First-principles data

According to SevenNet-l3i5 (machine-learned potential), V2IrNi2Si4 in P3m1 has a cell volume (Z = 1) of 128.2 Å³ and a volume per atom of 14.25 Å³. At the DFT-LDA level, SiGe2P4 in P21/m, no. 11 shows a cell volume (Z = 2) of 306.1 Å³. At the MACE-MPA-0 (machine-learned potential) level, Ga7AlSb3As5 in Cm shows a cell volume of 827.3 Å³ and a number of formula units Z of 2. According to r²SCAN, Ge4C in I-4m2, no. 119 has a cell volume (20 atoms) of 358.8 Å³. According to DFT-LDA, MgYAuGa in F-43m has a cell volume (16 atoms) of 306.8 Å³. At the PET-OMAD-S (machine-learned potential) level, V5Mo7 in C2/m, no. 12 shows a cell volume (Z = 2) of 343.0 Å³. At the rev-vdW-DF2 level, HfPtS4 in P1, no. 1 shows a cell volume of 493.5 Å³, a number of atoms in the cell of 24 and a volume per atom of 20.56 Å³. At the GGA-PBEsol level, double perovskite Ca2MgTeO6 shows a cell volume of 233.2 Å³, a number of formula units Z of 2 and a volume per atom of 11.66 Å³. According to r²SCAN, B2 HfOs has a cell volume (Z = 1) of 34.14 Å³ and a volume per atom of 17.07 Å³. At the GGA-PBEsol level, BaSrCl4 in P4/mmm shows a cell volume of 178.7 Å³ and a number of formula units Z of 1. At the OFR2 level, Ir3Zn4 in R-3m, no. 166 shows a cell volume (hexagonal axes, Z = 3) of 308.7 Å³. According to SOGGA11, ScAsSe in I4/mmm has a cell volume (12 atoms) of 235.0 Å³ and a volume per atom of 19.58 Å³.